Computed values

When double perovskite MgBa2TeO6 is calculated with r2SCAN with spin–orbit coupling, the spin-orbit split-off energy is 0.018 eV, the magnitude of the valence-band spin splitting is 0.00 meV, the α (VB spin splitting) is 0.00 eV Å, the spin splitting ΔCB is 0.00 meV and the linear spin-splitting coefficient of the conduction band is 0.00 eV Å. We ran r2SCAN shifted to the HSE06 gap on Cu2AgF6 [P21/c, monoclinic] and found that its index of refraction at 589 nm for light polarized 43° from the c-axis is 1.81, its refractive index nb at 589 nm is 2.07 and its refractive index at 589 nm in a direction 25° from the a axis is 2.08. When GaPd3Sr2Si4 [P-4m2, tetragonal] is calculated with r2SCAN meta-GGA, the ε″ (interband, 3 eV) is 6.5 and the ε″ (interband, 5 eV) is 7.4. We ran r2SCAN+SOC on Ta2BaAs2O11 [R-3m, rhombohedral] (under biaxial strain of -2.4% in the (11-20) plane) and found that its theoretical band-gap energy is 3.24 eV. We ran r2SCAN meta-GGA on a self-trapped electron in Ag2HgSiS4 [I-42m] (remark: no self-trapped carrier was found) and found that its polaron self-trapping energy is 0.00 eV. When Ni9MnVNb [R3m, rhombohedral] is calculated with r2SCAN meta-GGA, the net magnetization is 0.44 T and the spin polarization at the Fermi level is 68 %. When Li8AuCu [I41/a, tetragonal] (under biaxial strain of +1% in the (001) plane) is calculated with DFT (PBEsol), the volume is 16.0 Å³ per atom. When UOCl2 [Pbam, orthorhombic] is calculated with r2SCAN+U, the NN U–O separation is 2.17 Å, the NN U–Cl separation is 2.76 Å and the NN O–Cl separation is 2.83 Å. When K2AlInTe4 [I-42m] is calculated with BEEF-vdW, the electron effective mass is 0.38 m_0. We ran r2SCAN+rVV10 on HfB2 (10-11) [P6/mmm] on top of ZrB2 (10-11) [P6/mmm] and found that its work per unit area to separate the interface into two free surfaces is 6.57 J m-2, its minimum distance across the interface d_min is 1.83 Å and its contact potential is 0.214 eV. We ran DFT (PBEsol) on AlSrSi2 [P-3m1, trigonal] (remark: without LO-TO splitting) and found that its ω_max(Γ) is 388 1/cm. We ran r2SCAN meta-GGA on Al9Sr5 [R-3m, rhombohedral] and found that its high-energy cut-off of the phonon spectrum is 41 meV.